We ran r²SCAN on the rubidium bismuth oxide RbBiO3 [P3, trigonal] and found that its formation energy is -1.24 eV atom⁻¹.
We ran GGA-PBEsol on the Ti-Ta-W compound TiTaW2 [P4mm, tetragonal] and found that its formation energy is -0.02 eV atom⁻¹.
We ran r2SCAN+rVV10 on the lanthanum yttrium phosphide LaY3P4 [C2/m, monoclinic] and found that its formation energy is -1.85 eV atom⁻¹.
We ran r²SCAN on the potassium manganese zinc arsenide KMn2Zn2As3 [R-3m, rhombohedral] and found that its formation energy is -0.49 eV atom⁻¹.
We ran r2SCAN+rVV10 on the lead gallium iodide PbGaI5 [I-4, tetragonal] and found that its formation energy is -0.58 eV atom⁻¹.
We ran r²SCAN on SrCdZnF6 [Cmc21] and found that its formation energy is -3.09 eV atom⁻¹.
We ran r²SCAN on the cesium tin telluride Cs2SnTe5 [I4/mcm, tetragonal] and found that its formation energy is -0.68 eV atom⁻¹.
When TiO2(H) is calculated with r²SCAN, the formation energy is -3.26 eV atom⁻¹. As measured, TiO2 (phase not stated) has a formation enthalpy of -224.6 kcal/mol.